Simulation summary

Q: What does OFR2 give for FeCoNi2 (P4/mmm) (+2% biaxial strain in the (001) plane)?
A: The cell volume per atom is 10.8 Å3/atom.

Task: estimate the r2SCAN+SOC result for substitutional Cu on the Zn site in MgAgZn$_{2}$Se$_{4}$ (I-42m, no. 121) (site fraction 1/8).
Answer: electronic DOS in a window of about ±0.4 eV centered on the Fermi energy 0.530 states/eV per atom

Task: estimate the r²SCAN result for TaSn2 (Fddd) (at 300 K) (remark: metallic, and in good metals electrons carry most of the heat; the lattice part leaves out scattering by electrons, so may be too high).
Answer: electronic contribution to the thermal conductivity (WF law, PBEsol, 300 K) 14 W/(m K), phonon thermal conductivity (κ$_{ph}$) 2.6 W/(m K), κ$_{L}$ (isotopically pure) 2.6 W/(m K), κ$_{ph}$ with boundary scattering for 100 nm grains 1.7 W/(m K), thermal diffusivity of the lattice 1.4 mm²/s, C$_{V}$/V 1.80 MJ/(m³ K) and mode-heat-capacity-weighted average anharmonic linewidth as a percentage of frequency 3.6

Q: What does r²SCAN give for ZrCuIn (P-62m, no. 189)?
A: The Zr 4d projected DOS at the Fermi level (states/eV per Zr atom) is 0.78, the Cu 3d projected DOS at the Fermi level (states/eV per Cu atom) is 0.11, the In 5s projected DOS at the Fermi level (states/eV per In atom) is 0.010 and the In 5p projected DOS at the Fermi level (states/eV per In atom) is 0.15.

Q: What does rVV10+SOC give for VMoSe$_{2}$Te$_{2}$ (P-6m2, no. 187)?
A: The net spin moment is 0.16 Bohr magnetons per atom.

Task: estimate the r2SCAN+rVV10 result for Nb$_{3}$SeI$_{3}$Br$_{4}$ (P3m1, no. 156).
Answer: V$_{zz}$ at the I nucleus -27.3 ×10²¹ V/m², EFG asymmetry (I) 0.89, I quadrupolar coupling constant C$_{Q}$ (absolute value) 454 MHz and highest zero-field quadrupole resonance frequency of the I nuclei 122 MHz

Task: estimate the r2SCAN+rVV10 result for Pmn21 Cu2HgSiS4(010) on P-3m1 ThCu2P2(10-11).
Answer: separation work 0.74 J/m^2, shortest nearest-neighbour distance across the interface 2.21 angstrom and interface dipole potential 0.71 eV

Task: estimate the r²SCAN result for Ba$_{3}$Pt$_{4}$Sn$_{4}$ (Immm, no. 71).
Answer: cell volume per atom 27.6 Å3/atom

Task: estimate the PBEsol+DMFT result for niobium disulfide (R-3m, no. 166).
Answer: highest long-lived on-site d-electron moment in the paramagnetic (PM) phase 0.172 Bohr magnetons, largest instantaneous d-shell magnetic moment 1.675 Bohr magnetons and quasiparticle mass enhancement 1/Z 1.115

Task: estimate the r2SCAN+rVV10 result for Rb$_{5}$KH$_{6}$ (C2/m, no. 12).
Answer: energy separation ΔE to the next valence band 0.04 eV

Q: What does r²SCAN give for Hf$_{2}$Mn$_{4}$Al$_{3}$ (P-3m1, no. 164) (magnetic ordering: ferromagnetic)?
A: The formation energy is -0.16 eV/atom.

Q: What does GGA-PBEsol give for Ti$_{3}$NbCN$_{3}$ (P4mm, no. 99)?
A: The formation energy is -1.53 eV/atom.

Task: estimate the r2SCAN+U result for K2NaFeO3 (Cmme).
Answer: bulk modulus B$_{0}$ 59 GPa

Task: estimate the r²SCAN result for a (100)-oriented Ca$_{5}$Fe$_{6}$O$_{14}$ surface (Cm, no. 8) (remark: may be polar).
Answer: surface energy per unit area 0.89 J/m^2

Task: estimate the r²SCAN result for V$_{4}$Fe$_{3}$Co (P4/mmm, no. 123) (remark: metallic, and in good metals electrons carry most of the heat).
Answer: Pugh ratio (K/G) 1.50, speed of sound (longitudinal) 6.05 km/s, sound velocity v$_{T}$ (shear mode) 3.59 km/s, Debye sound velocity v$_{D}$ 3.98 km/s, θ$_{Debye}$ 512 K and minimum lattice thermal conductivity 1.4 W/(m K)

Task: estimate the r²SCAN result for Sr3Cu2Si4 (C2/m).
Answer: R(450 nm) 33 %, R(550 nm) 38 %, R(633 nm) 39 % and R(650 nm) 39 %

Q: What does r²SCAN give for La$_{3}$BiS$_{6}$ (R-3, no. 148)?
A: The computed band gap E$_{g}$ is 2.64 eV.

Q: What does r2SCAN+rVV10 and r2SCAN give for MgHg$_{2}$CdTe$_{4}$ (I-42m, no. 121)?
A: The frequency of the most intense Raman mode is 128 cm-1, the percent area of the most intense Raman band is 24, the scattering efficiency of the strongest Raman-active phonon is 590 ×10⁻⁹ per cm per sr, the differential Raman cross section per unit volume summed over all lines is 2500 ×10⁻⁹ per cm per sr and the mean optical dielectric constant is 8.90.

Task: estimate the r2SCAN with independent particles and r2SCANh's gap, where absorption reaches 1 per μm result for Zr$_{3}$TiMo$_{8}$O$_{32}$ (C2, no. 5) (gap: own, wavelength: 589, thickness: 500) (remark: by direct transitions alone, 0.16 eV above the indirect gap).
Answer: E(α = 1 μm⁻¹) 4.08 eV

Q: What does r²SCAN give for half-Heusler ZrNiGe (F-43m, no. 216) (biaxial ε$_{∥}$ = +1.5%, (001) plane)?
A: The cell volume per atom is 17.1 Å3/atom.

Task: estimate the r²SCAN result for Y$_{5}$ScRh$_{6}$ (Cmmm, no. 65).
Answer: interband contribution to ε$_{2}$ at 3 eV 8.5 and interband contribution to ε$_{2}$ at 5 eV 8.7

Task: estimate the r²SCAN result for CaAg$_{2}$In (P6$_{3}$/mmc, no. 194).
Answer: V$_{zz}$ at the In nucleus 16.9 ×10²¹ V/m², EFG asymmetry (In) 0.00, In quadrupolar coupling constant C$_{Q}$ (absolute value) 316 MHz and highest zero-field quadrupole resonance frequency of the In nuclei 52.6 MHz

Task: estimate the GGA-PBEsol result for Si$_{4}$C$_{3}$Ge (P-43m, no. 215) (biaxial ε$_{∥}$ = -3%, (001) plane).
Answer: computed band gap E$_{g}$ 0.00 eV

Task: estimate the r²SCAN result for CuAu$_{2}$ZnAl (P2$_{1}$/m, no. 11).
Answer: Fermi-level density of states 0.19 per eV per atom

Q: What does r²SCAN give for BaGe(SO$_{4}$)$_{2}$ (R-3m, no. 166) (remark: has imaginary modes)?
A: The most negative phonon frequency is -155 cm-1, the maximum phonon wavenumber is 1226 cm-1 and the highest zone-center longitudinal optical phonon frequency is 1226 cm-1.

Q: What does r2SCAN+rVV10 with HSE06 band edges give for a cubic ZnSe(110)/tetragonal Ga$_{2}$AsP(100) [zincblende (110)] heterostructure, fit 3 (remark: this method missed its lab check)?
A: The valence band offset E$_{v}$(ZnSe) − E$_{v}$(Ga$_{2}$AsP) is -0.87 eV and the conduction band offset E$_{c}$(ZnSe) − E$_{c}$(Ga$_{2}$AsP) is -0.29 eV.

Q: What does PBE0 give for In$_{2}$BP$_{3}$O$_{12}$ (P6$_{3}$/m, no. 176) (structure from r2SCAN relaxation)?
A: The computed band gap E$_{g}$ is 6.82 eV.

Q: What does r²SCAN give for MnIrPtAl (I-4m2)?
A: The real part of the dielectric constant at a wavelength of 633 nm is 9.6 and the Im(ε) at 633 nm is 32.

Q: What does r²SCAN give for Co3Si5P (P-3m1)?
A: The formation energy is -0.38 eV/atom.

Q: What does r2SCAN + spin-orbit coupling give for holes in ThCu2Si2 (I4/mmm) (remark: The undoped crystal's own electrons and holes change the coefficient by 10 μV/K or more up to 10²¹ per cm³ at 300 K, up to 10²¹ at 600 K and up to 10²¹ at 900 K, and the second set's often at heavier doping and lower temperature too. Those values, of which some even have their sign reversed, hang on the overlap, and on giving electrons and holes the same relaxation time. r2SCAN can close a real gap)?
A: The 300 K Seebeck coefficient when doped to 1e+18 carriers per cubic centimeter is 3 uV/K, the 300 K Seebeck coefficient when doped to 1e+19 carriers per cubic centimeter is 3 uV/K, the 300 K Seebeck coefficient when doped to 1e+20 carriers per cubic centimeter is 3 uV/K and the 300 K Seebeck coefficient when doped to 1e+21 carriers per cubic centimeter is 5 uV/K.

Q: What does r2SCAN+rVV10 give for K2SrNpSe4 (P2/m)?
A: The formation energy is -1.81 eV/atom.

Task: estimate the r²SCAN result for Zn$_{2}$Ga$_{8}$Al$_{3}$ (Cmmm, no. 65).
Answer: bare plasma frequency ω$_{pl}$ 7.54 eV, root-mean-square Fermi velocity 11.2 ×10⁵ m/s, ρλ 10.3 ×10⁻¹⁶ Ω m², minimum plasma frequency 7.37 eV, largest principal plasma frequency 7.63 eV and ρλ product along the best axis 10.0 ×10⁻¹⁶ Ω m²